r2SCAN+rVV10 predicts that Cs5H3At2 in C2/m has a unit-cell volume (20 atoms) of 854.6 Å³.
PET-OMat-S (machine-learned potential) gives monoclinic Hf₄Zr₂CN₅ in Cm a volume of the unit cell of 287.6 Å³ and a number of atoms in the cell of 24.
r2SCAN meta-GGA gives tetragonal ScMoGe in P4/nmm a unit-cell volume of 106.0 Å³ and a number of formula units Z of 2.
DFT (PBEsol) gives Ni3Se in Cmcm a cell volume of 190.8 Å³ and a number of formula units Z of 4.
r2SCAN meta-GGA gives BiMnVO5 in P-1 a conventional cell volume (16 atoms) of 223.7 Å³ and a volume per atom of 13.98 Å³.
r2SCAN meta-GGA gives tetragonal SrAuSn₃ in I4mm a conventional cell volume of 278.0 Å³ and a number of formula units Z of 2.
r2SCAN+rVV10 gives tetragonal Sr₃Fe₂O₄Cl₂ in I4/mmm a unit cell volume of 347.9 Å³ and a number of atoms in the cell of 22.
r2SCAN meta-GGA predicts that monoclinic Y₈MnFe₃Sc₃AlO₂₄ in Cc has a volume of the unit cell of 1837 Å³ and a number of formula units Z of 4.
r2SCAN meta-GGA predicts that trigonal ScLuAl₂O₆ in P3̄m1 has a unit cell volume (10 atoms) of 108.6 Å³.
DFT (PBE) predicts that cubic Zr₆Fe₈Cu₁₅ in Fm3̄m has a volume of the unit cell of 1640 Å³, a number of formula units Z of 4 and a volume per atom of 14.14 Å³.
r2SCAN meta-GGA gives orthorhombic W₆Mo in Fmmm a conventional cell volume (28 atoms) of 440.1 Å³.
r2SCAN meta-GGA gives orthorhombic PdAuCuIn in Pmmm a unit cell volume (Z = 1) of 64.06 Å³.
PBE+D3(BJ) predicts that trigonal HfSTe in P3m1 has a conventional cell volume of 75.39 Å³ and a number of formula units Z of 1.
DFT (PBEsol) predicts that tetragonal FeRhPd₂ in P4/mmm has a unit cell volume (4 atoms) of 54.82 Å³.
MACE-MPA-0+D3(BJ) (machine-learned potential) predicts that tetragonal RbKCdO₂ in I4mm has a unit-cell volume of 233.6 Å³, a number of atoms in the cell of 10 and a volume per atom of 23.36 Å³.
PBE+D3 predicts that 4H-tin(IV) sulfide has a unit cell volume of 139.3 Å³ and a number of atoms in the cell of 6.
r2SCAN+U predicts that LaMn2AuTe2O12 in P-1 has a unit cell volume (18 atoms) of 232.4 Å³ and a volume per atom of 12.91 Å³.
HSE12s predicts that tetragonal Nb₅Te₄ in I4/m has a cell volume V (18 atoms) of 386.9 Å³.
r2SCAN+rVV10 predicts that Na2AlBr5 in Cmcm has a unit cell volume of 955.8 Å³ and a number of atoms in the cell of 32.
r2SCAN meta-GGA gives orthorhombic MgNiSb in Pnma a volume of the unit cell (Z = 4) of 219.8 Å³.
r2SCAN meta-GGA predicts that hexagonal ordered YSe₀.₂₅S₀.₇₅ in P6₃/mmc has a conventional cell volume of 349.9 Å³ and a number of atoms in the cell of 16.
DFT (PBEsol) gives orthorhombic uranium diantimonide in Pnma a unit cell volume (12 atoms) of 312.0 Å³ and a volume per atom of 26.00 Å³.
DFT-LDA predicts that B20 RhSi in P213 has a volume of the conventional unit cell of 101.0 Å³ and a number of formula units Z of 4.
EAM (force field) predicts that MgTi3Fe4 in R-3m has a cell volume V (hexagonal axes) of 354.4 Å³ and a number of formula units Z of 3.
r2SCAN meta-GGA predicts that monoclinic Co₆HfZr₂Si₆ in C2/m has a cell volume V (Z = 2) of 396.1 Å³ and a volume per atom of 13.20 Å³.
PBE+D3(BJ) gives rhombohedral PbSnAs₂ in R3m a cell volume V (hexagonal axes, 12 atoms) of 403.1 Å³.
r2SCAN meta-GGA gives tetragonal NbVO₅ in P4/nmm a cell volume of 187.5 Å³, a number of formula units Z of 2 and a volume per atom of 13.39 Å³.
r2SCAN+rVV10 gives tetragonal RbCaAs in P4/nmm a unit cell volume of 206.3 Å³ and a number of atoms in the cell of 6.
rev-vdW-DF2 gives calcite-type gallium orthoborate a volume of the conventional unit cell (hexagonal axes) of 262.8 Å³ and a number of formula units Z of 6.
r2SCAN meta-GGA predicts that Fe8Ga in Immm (remark: doubtful) has a unit-cell volume of 215.8 Å³, a number of atoms in the cell of 18 and a volume per atom of 11.99 Å³.
r2SCAN+rVV10 gives triclinic BaAg₂SnTe₃S in P1 a volume of the unit cell (Z = 1) of 250.6 Å³.
HISS predicts that monoclinic ordered Bi₂AsTe₀.₅Se₁.₅ in Cm has a unit cell volume of 585.1 Å³ and a number of atoms in the cell of 20.